BaN₆ [P2₁/m], v_N, crystallographic site 2e, x/a = 0.78, y/b = 0.25, z/c = 0.58 / r²SCAN with HSE06 band edges (remark: From another starting structure this defect rearranged the whole cell, so a lower form exists, its energies are upper limits, and its levels may be wrong) / number of singly occupied orbitals in the +1 charge state: 0.00 / number of singly occupied orbitals in the 0 charge state: 1 / number of singly occupied orbitals in the -1 charge state: 2
Pt5AlGe [P4/mmm] / MS-PBEl / theoretical electronic band gap: 0.00 eV
Cu2MnAsO6 [P1] / r²SCAN+U / effective mass of electrons: 1.30 m₀
Mg₆LaSr₅ [Immm] / DFT (r2SCAN) / elastic constant C11: 47.2 GPa / elastic constant C12: 17.7 GPa / elastic constant C13: 2.7 GPa / elastic constant C22: 32.3 GPa / elastic constant C23: 17.0 GPa / elastic constant C33: 46.8 GPa
β-Ga2O3 [C2/m], Cl on O's site next to Zn on Ga's site / hybrid DFT (HSE06) (remark: shallow levels aren't counted) / max. stable charge state: 2 e / lowest stable charge state: 0 e
InTlP₂Se₆ [P1̄] / r²SCAN+rVV10, corrected for spin-orbit coupling / ΔHf: -0.35 eV/atom
hexagonal-diamond Ge [P6₃/mmc], Cuᵢ / hybrid DFT (HSE06) / transition level ε(0/+) measured from the VBM: 0.39 eV / transition level ε(0/+) measured down from the CBM: 0.00 eV; vs measured: Ge (Fd-3m): defect level above the valence band = 0.23 eV (single crystal, for Cu, interstitial, deep donor, DLTS), defect level above the valence band = 0.23 eV (for Cu, interstitial Cu, deep donor, level H3, p-type, DLTS)
Ag2InSn2 [P-1] / DFT (r2SCAN) / average Bader charge of Ag: -0.25 e / average Bader charge of In: 0.36 e / average Bader charge of Sn: 0.07 e
Au2MnSn [P4/mmm] / DFT (r2SCAN) / number of electrons in occupied 5p states per Sn atom: 2.8 / EF-referenced center of mass of the occupied Sn 5p partial DOS: -3.96 eV
Zr₂MgAs₂ [P4/mbm] / DFT (r2SCAN) / EFG Vzz (Mg): -1.00 ×10²¹ V/m² / electric field gradient asymmetry η at the magnesium nucleus: 0.00 / magnitude of e²qQ/h at the Mg site: 4.83 MHz / position of the highest-frequency peak in the magnesium NQR spectrum: 1.45 MHz / EFG Vzz (Zr): 9.55 ×10²¹ V/m² / electric field gradient asymmetry η at the zirconium nucleus: 0.94
TlAgThSe3 [Cmcm] / r²SCAN+rVV10 / per-axis rms displacement of Tl atoms from equilibrium at 298 K: 0.198 Å / per-axis rms displacement of Ag atoms from equilibrium at 298 K: 0.140 Å / per-axis rms displacement of Th atoms from equilibrium at 298 K: 0.097 Å / per-axis rms displacement of Se atoms from equilibrium at 298 K: 0.111 Å
Fe₃ReV₆ (011̄2) [R3̄m] / DFT (r2SCAN) / surface energy γ: 2.91 J m-2
SnCr₇Al₇TlSb₈O₄₈ [P1] / r²SCAN+U / ΔHf: -2.17 eV/atom
AlCa₃O [Pm3̄m] / DFT (r2SCAN) / average Bader charge of Ca: 1.33 e / average Bader charge of Al: -2.40 e / average Bader charge of O: -1.57 e
Mg₂YS₃ [P3̄m1] / DFT (r2SCAN) / average Bader charge of Y: 1.69 e / average Bader charge of Mg: 1.71 e / average Bader charge of S: -1.70 e
K2MgSnSe4 [I-4] / hybrid DFT (HSE06) / theoretical min. direct gap: 2.813 eV
Cu9Cd3GeSb3Se13 [R3] / DFT (r2SCAN) / shear modulus G: 20 GPa / modulus of elasticity in tension: 53 GPa
Mg2Au [P-62m] / DFT (r2SCAN) / K0: 68 GPa
Al₂MnTa₃C [Fd3̄m] / r²SCAN + SOC / spin magnetisation: 0.27 T
V₅SiC₂ [I4/mcm] / DFT (r2SCAN) / average Bader charge of V: 0.99 e / average Bader charge of Si: -1.63 e / average Bader charge of C: -1.66 e
SrMg14FeO16 [Pmmm] / r²SCAN+U / average Bader charge of Sr: 1.47 e / average Bader charge of Mg: 1.74 e / average Bader charge of Fe: 1.38 e / average Bader charge of O: -1.70 e
InAu₆Ba₂Ge [C2/m] / DFT (r2SCAN) / ΔHf: -0.52 eV/atom
KBS₃ [P2₁/c] / DFT (r2SCAN) / electron m* at 3° relative to the c axis: 1.8 m₀ / electron effective mass at 3° from the normal to the bc plane: 4.2 m₀ / me* along b: 4.5 m₀
PN₂Cl₅ [P1] / DFT (LDA) (remark: doubtful) / directionally averaged hole effective mass (harmonic mean): 5.187 m₀
PtMnSbO₆ [Pc] / r²SCAN+U / effective mass of holes at an angle of 21° to [101̄]: 2.3 m₀ / effective mass of holes at an angle of 23° to [101]: 3.3 m₀ / m*h,b: 4.2 m₀
rhombohedral IGZO [#160], potassium at the zinc position / r²SCAN with HSE06 band edges (remark: further charges may be stable) / zero-phonon line energy E_ZPL for capture of an electron by the defect with charge 0: 1.99 eV / lattice relaxation energy for electron capture by the 0 charge state: 0.86 eV / mean phonon energy ħω for electron capture at q = 0: 49 meV / S (Huang–Rhys, lower bound) for e⁻ capture at q = 0: 17.5 / classical barrier for electron capture by multiphonon emission at a center of charge 0: 0.36 eV / Eem (radiative e⁻ capture, initial charge 0): 1.12 eV
BeFeSi [Fdd2] / DFT (r2SCAN) / ΔE(VB1–VB2): 0.00 eV
InCu₃ [I4/mmm], lattice fixed to that of Cu₃Al / DFT (r2SCAN) / theoretical electronic band gap: 0.00 eV
GaNiLa₂ [P2₁/m] / DFT (r2SCAN) / 450 nm reflectance: 52 % / 550 nm reflectance: 55 % / 633 nm reflectance: 54 % / 650 nm reflectance: 55 %
BaAu2Ga2Sn [P-3m1] / DFT (r2SCAN) / theoretical electronic band gap: 0.00 eV
AlYSr₂S₅ [Cmc2₁], electron transport / r²SCAN + SOC / thermoelectric power at 600 K and a carrier density of 1e+18 cm⁻³: -526 μV/K / thermoelectric power at 600 K and a carrier density of 1e+19 cm⁻³: -330 μV/K / thermoelectric power at 600 K and a carrier density of 1e+20 cm⁻³: -152 μV/K / thermoelectric power at 600 K and a carrier density of 1e+21 cm⁻³: -34 μV/K
nevskite (BiSe) [P-3m1], Ta substituting for Bi (site 1 of 3), 1 in 18 / PET-OMat-S+D3(BJ) (machine-learned potential) / substitution energy E_sub: 0.72 eV